Computed values

* La6Mg23P [#225]: r2SCAN v_F,rms 0.22 ×10⁶ m/s, Allen–Dynes logarithmically averaged phonon energy 12 meV, coupling-weighted RMS phonon energy 17 meV, Eliashberg function moment 2∫ω α²F(ω) dω 140 meV², median phonon energy weighted by α²F(ω)/ω 11 meV, ħω_max 37 meV
* B2 CuSc: r2SCAN v_F,rms 0.57 ×10⁶ m/s, Allen–Dynes logarithmically averaged phonon energy 11 meV, coupling-weighted RMS phonon energy 16 meV, Eliashberg function moment 2∫ω α²F(ω) dω 120 meV², median phonon energy weighted by α²F(ω)/ω 9.2 meV, ħω_max 30 meV
* S5Sc6 [#12]: r2SCAN v_F,rms 0.30 ×10⁶ m/s, Allen–Dynes logarithmically averaged phonon energy 22 meV, coupling-weighted RMS phonon energy 26 meV, Eliashberg function moment 2∫ω α²F(ω) dω 230 meV², median phonon energy weighted by α²F(ω)/ω 21 meV, ħω_max 45 meV
* Ag4CaZn2 [#139]: r2SCAN v_F,rms 0.83 ×10⁶ m/s, Allen–Dynes logarithmically averaged phonon energy 9.6 meV, coupling-weighted RMS phonon energy 13 meV, Eliashberg function moment 2∫ω α²F(ω) dω 61 meV², median phonon energy weighted by α²F(ω)/ω 11 meV, ħω_max 24 meV